DFT results

compound, symmetry, method, result
tetragonal Au3 Cu1 Ga4 Sr2, P-4m2, r2SCAN meta-GGA, volume of the unit cell 208.0 Å³; number of atoms in the cell 10
Pt4GePb, P-6m2, r2SCAN meta-GGA, volume of the unit cell (Z = 1) 101.6 Å³; volume per atom 16.93 Å³
orthorhombic thallium manganese chloride, Pnma, r²SCAN+U+rVV10, conventional cell volume (Z = 4) 493.6 Å³
Cd2SeTe, R3m, bond-order (force field), volume of the conventional unit cell (hexagonal axes) 367.9 Å³; number of atoms in the cell 12; volume per atom 30.66 Å³